DFT (PBEsol) gives rhombohedral GaIrGe (space group R-3m, No. 166) a total spin moment of 0.00 μB per formula unit.

DFT (r2SCAN) gives FeCoSn4 (space group I422) (remark: other calculations of this phase find no net moment) a total spin moment of 3.01 μB per formula unit.

r2SCAN+rVV10 gives orthorhombic MnCa2Te3 (space group Cmcm, No. 63) a total spin moment of 0.00 μB per formula unit.

DFT (r2SCAN) gives trigonal CrEuTeO6 (space group P-31c, No. 163) a total spin moment of 9.0 μB per formula unit.

DFT (PBEsol) predicts that tetragonal PtCo8 (space group I4/mmm, No. 139) has a total spin moment of 13.53 μB per formula unit.

DFT-LDA gives monoclinic Sn5Cu4Ni2 (space group C2/c, No. 15) a total spin moment of 0.00 μB per formula unit.

DFT (PBE) gives cubic InTi3N (space group Pm-3m, No. 221) a total spin moment of 0.00 μB per formula unit.

r2SCAN+rVV10 predicts that matlockite-type strontium bromide fluoride (space group P4/nmm, No. 129) has a total spin moment of 0.00 μB per formula unit.

hybrid DFT (HSE06) predicts that gamma′-trinickel aluminide (space group Pm-3m, No. 221) has a total spin moment of 1.23 μB per formula unit.

DFT (r2SCAN) gives orthorhombic Ti2ThN4 (space group Cmmm, No. 65) a total spin moment of 0.00 μB per formula unit.

SCAN+rVV10 predicts that monoclinic Ta2TiYO8 (space group P2, No. 3) (remark: another spin order may be lower) has a total spin moment of 1.00 μB per formula unit.

rev-vdW-DF2 gives tetragonal Co4W (space group I4/m, No. 87) (remark: another spin order may be lower) a total spin moment of 3.62 μB per formula unit.